At the r2SCAN, against HSE06's band edges level, substitutional yttrium on the hafnium site in orthorhombic HfC2N4 (Pbcn) shows an acceptor ionisation energy (E_A − E_V) of 0.68 eV, a distance of the deepest charge transition level from the closer band edge of 0.68 eV, a defect emission peak energy of 2.48 eV and a classical capture barrier of 2.23 eV. According to r2SCAN+rVV10, against HSE06's band edges, substitutional copper on the cadmium site in trigonal Cd5Se4S (P3m1) has an acceptor ionisation energy (E_A − E_V) of 1.00 eV and a distance of the deepest charge transition level from the closer band edge of 0.57 eV. According to a hydrogen-like model (on r2SCAN+rVV10's band mass), substitutional phosphorus on the tellurium site in monoclinic Sc2GeTe4 (C2/m) (remark: a hydrogen-like estimate) has an acceptor ionisation energy (E_A − E_V) of 0.00 eV and a distance of the deepest charge transition level from the closer band edge of 0.00 eV. At the r2SCAN, against HSE06's band edges level, substitutional zinc on the bismuth site in orthorhombic Al4Bi2O9 (Pbam) shows an acceptor ionisation energy (E_A − E_V) of 0.99 eV and a distance of the deepest charge transition level from the closer band edge of 0.99 eV. At the a hydrogen-like model (on r2SCAN's band mass) level, substitutional zinc on the aluminum site in cubic AlGa3P4 (P-43m) (remark: a hydrogen-like estimate) shows an acceptor ionisation energy (E_A − E_V) of 0.08 eV and a distance of the deepest charge transition level from the closer band edge of 0.08 eV. At the r2SCAN, against HSE06's band edges level, substitutional lithium on the scandium site in orthorhombic Sc2S3 (Fddd) shows an acceptor ionisation energy (E_A − E_V) of 0.66 eV and a distance of the deepest charge transition level from the closer band edge of 0.66 eV. At the a hydrogen-like model (on r2SCAN's band mass) level, a hydrogen interstitial in orthorhombic CdBe4Po3Te2 (Imm2) (remark: a hydrogen-like estimate) shows an acceptor ionisation energy (E_A − E_V) of 0.05 eV and a distance of the deepest charge transition level from the closer band edge of 0.05 eV. At the r2SCAN+rVV10, against HSE06's band edges level, substitutional sodium on the calcium site in rhombohedral Ca2AsI (R-3m) shows an acceptor ionisation energy (E_A − E_V) of 0.56 eV and a distance of the deepest charge transition level from the closer band edge of 0.56 eV. According to r2SCAN+rVV10, against HSE06's band edges, substitutional nickel on the indium site in orthorhombic In4As3P (Pmm2) has an acceptor ionisation energy (E_A − E_V) of 0.42 eV and a distance of the deepest charge transition level from the closer band edge of 0.21 eV.